First-principles data

Compound & Space group & Method & Remark & Result \\
\hline
monoclinic CdSbCl & P2$_{1}$/m & PET-OMAD-S+D3(BJ) (machine-learned potential) & doubtful: this method may have relaxed the cell to another structure than the given one & unit-cell volume 163.7 Å³; number of formula units Z 2 \\
cubic rubidium tungsten chloride Rb$_{2}$WCl$_{6}$ & Fm$\bar{3}$m & RPBE & - & unit-cell volume (Z = 4) 1225 Å³ \\
orthorhombic ordered Ba$_{0.5}$Ca$_{0.5}$O & Pmma & r2SCAN meta-GGA & - & unit-cell volume 140.8 Å³; number of atoms in the cell 8 \\
CsMgBr3 & P63/mmc & SevenNet-0 (machine-learned potential) & - & unit-cell volume 345.5 Å³; number of formula units Z 2 \\
Zn8Se5Te3 & P3m1 & PET-OMAD-S (machine-learned potential) & - & unit-cell volume 391.6 Å³; number of formula units Z 1 \\
tetragonal Mg-Co compound Mg$_{5}$Co & P4/mmm & SCAN & - & unit-cell volume (6 atoms) 114.1 Å³ \\
NbReSi & P-62m & PET-OMat-S (machine-learned potential) & - & unit-cell volume 135.9 Å³; number of atoms in the cell 9 \\
orthorhombic cesium carbide CsC & Immm & HSE06 hybrid DFT & - & unit-cell volume 285.0 Å³; number of formula units Z 4 \\
TiZrGe2O8 & I-4m2 & r2SCAN+rVV10 & - & unit-cell volume (24 atoms) 269.2 Å³ \\
orthorhombic Cr-Pd-Cu compound CrPd$_{2}$Cu & Fmmm & r2SCAN meta-GGA & - & unit-cell volume (Z = 4) 224.4 Å³ \\
SrVRuAs2 & I-4m2 & r2SCAN meta-GGA & - & unit-cell volume (Z = 2) 203.0 Å³ \\
orthorhombic HfTiCN & Pmn2$_{1}$ & r2SCAN meta-GGA & - & unit-cell volume 92.31 Å³; number of atoms in the cell 8; volume per atom 11.54 Å³ \\
ScAl4Bi4 & P-3m1 & r2SCAN+rVV10 & - & unit-cell volume 266.8 Å³; number of atoms in the cell 9; volume per atom 29.65 Å³ \\
ScPb2BiS6 & Fm-3m & GGA-PBEsol & - & unit-cell volume (40 atoms) 996.5 Å³ \\
monoclinic Nb-Ta-V-Al compound Nb$_{2}$TaV$_{2}$Al & C2/m & SOGGA & - & unit-cell volume (Z = 2) 188.8 Å³ \\
orthorhombic La-Au-Zn-Cd compound La$_{2}$Au$_{4}$Zn$_{3}$Cd & C222 & GGA-PBEsol & - & unit-cell volume 417.2 Å³; number of formula units Z 2 \\
IrCr2PO8 & Cmmm & MACE-MPA-0 (machine-learned potential) & - & unit-cell volume (24 atoms) 236.1 Å³ \\
rhombohedral NaAcSeTe & R3m & PET-OMat-S (machine-learned potential) & - & unit-cell volume (hexagonal axes) 410.0 Å³; number of atoms in the cell 12 \\
triclinic MgAl$_{3}$NOF$_{12}$ & P1 & r2SCAN+rVV10 & - & unit-cell volume (Z = 3) 599.9 Å³ \\
Sr6Rh2NI3 & C2/m & r2SCAN+rVV10 & - & unit-cell volume (Z = 2) 731.3 Å³; volume per atom 30.47 Å³ \\
rhombohedral ordered LiCl$_{0.5}$Br$_{0.5}$ & R$\bar{3}$m & BEEF-vdW & - & unit-cell volume (hexagonal axes) 226.9 Å³; number of atoms in the cell 12 \\
Pd2Au3In3 & Pbam & r2SCAN+rVV10 & - & unit-cell volume 284.3 Å³; number of formula units Z 2 \\
L12 Pd3Sn & Pm-3m & PET-MAD (a learned potential that was trained on r2SCAN), at its own relaxed structure and not DFT's & - & unit-cell volume (4 atoms) 64.20 Å³ \\
monoclinic strontium manganese tantalum oxide Sr$_{2}$MnTaO$_{6}$ & P2$_{1}$/c & r2SCAN+U & - & unit-cell volume 251.0 Å³; number of formula units Z 2 \\
HfW2N3 & R32 & OFR2 & - & unit-cell volume (hexagonal axes) 381.2 Å³; number of atoms in the cell 36 \\
tetragonal V-Pd-Cu compound VPd$_{3}$Cu$_{2}$ & P4/mmm & GGA-PBEsol & - & unit-cell volume 79.34 Å³; number of atoms in the cell 6; volume per atom 13.22 Å³ \\
rhombohedral ZnSiN$_{2}$ & R$\bar{3}$m & PBE+D3(BJ) & - & unit-cell volume (hexagonal axes, 12 atoms) 103.4 Å³ \\
tetragonal yttrium vanadium iridium silicide Y$_{2}$VIr$_{4}$Si$_{3}$ & P$\bar{4}$m2 & r2SCAN meta-GGA & - & unit-cell volume (10 atoms) 167.6 Å³ \\
tetragonal thallium cadmium tin telluride Tl$_{2}$CdSnTe$_{4}$ & I$\bar{4}$2m & r2SCAN+rVV10 & - & unit-cell volume 522.6 Å³; number of atoms in the cell 16; volume per atom 32.66 Å³ \\
trigonal tin selenide SnSe & P$\bar{3}$m1 & HSE06 hybrid DFT & - & unit-cell volume 136.4 Å³; number of atoms in the cell 4 \\
rhombohedral lithium gold fluoride LiAuF$_{2}$ & R$\bar{3}$m & mBEEF & - & unit-cell volume (hexagonal axes) 142.6 Å³; number of formula units Z 3; volume per atom 11.88 Å³ \\
Ta3W2Rh & P4/mmm & PET-MAD-S 1.6 (machine-learned potential) & - & unit-cell volume (6 atoms) 98.93 Å³; volume per atom 16.49 Å³ \\